{"compound": "CsCl-type RhIn", "space_group": "#221", "method": "SG4", "cell volume (Z = 1) [Å³]": 32.46}
{"compound": "TaW3", "space_group": "#223", "method": "MACE-MPA-0 (machine-learned potential)", "unit cell volume [Å³]": 133.7, "number of atoms in the cell": 8}
{"compound": "CuAl", "space_group": "P-6m2", "method": "DFT-PBEsol", "unit cell volume (2 atoms) [Å³]": 26.47, "volume per atom [Å³]": 13.23}
{"compound": "ThSbTe", "space_group": "#129", "method": "optB86b-vdW", "unit cell volume [Å³]": 178.0, "number of atoms in the cell": 6}
{"compound": "Ge2WSe7", "space_group": "#3", "method": "r2SCAN+rVV10", "unit-cell volume [Å³]": 1577, "number of formula units Z": 6}
{"compound": "Hg2Zn3Se3Te2", "space_group": "#8", "method": "DFT-r2SCAN", "unit cell volume [Å³]": 549.9, "number of formula units Z": 2}
{"compound": "PdNiGeSi", "space_group": "#11", "method": "PET-OMat-S (machine-learned potential)", "unit cell volume [Å³]": 115.7, "number of atoms in the cell": 8, "volume per atom [Å³]": 14.46}
{"compound": "AuCu2In", "space_group": "#119", "method": "optB88-vdW", "volume of the conventional unit cell [Å³]": 127.6, "number of formula units Z": 2}
{"compound": "ZnSiSbAs", "space_group": "#24", "method": "PET-MAD-S 1.6 (machine-learned potential)", "unit cell volume [Å³]": 391.0, "number of formula units Z": 4}
{"compound": "Hf2Nb5", "space_group": "I4/mmm", "method": "DFT-r2SCAN", "conventional cell volume [Å³]": 268.4, "number of atoms in the cell": 14}
{"compound": "In2GaBP4", "space_group": "#6", "method": "SevenNet-0 (machine-learned potential)", "cell volume [Å³]": 163.6, "number of formula units Z": 1}
{"compound": "Ta4TiC5", "space_group": "Immm", "method": "DFT-PBEsol", "unit-cell volume [Å³]": 215.7, "number of formula units Z": 2}